First-principles data

r2SCAN meta-GGA predicts that Sc4HfAg3 (P4/mmm) has a compression modulus of 85 GPa.
r2SCAN meta-GGA predicts that Sc2Nb4Al3C3 (C2/c, monoclinic) has a compression modulus of 148 GPa.